Simulation summary

Crystal & Space group & Theory & Result \\
\hline
Ta3Si & I-4 & SevenNet-0 (machine-learned potential) & unit cell volume 544.5 Å³; number of atoms in the cell 32; volume per atom 17.02 Å³ \\
Sc3Al2N5 & C2/m & DFT (PBEsol) & conventional cell volume (20 atoms) 202.1 Å³ \\
LaCo2Ga5 & Immm & r²SCAN+rVV10 & volume of the unit cell (16 atoms) 265.4 Å³ \\
ScZnO2 & Pc & DFT (r2SCAN) & conventional cell volume (80 atoms) 1002 Å³; volume per atom 12.52 Å³ \\